ordered Mg$_{0.75}$Zn$_{0.25}$O (space group Pmmm), under 4 GPa pressure / r2SCAN / longest distance from Mg to its first shell of neighbours 2.095 Å / change in volume -2.162 %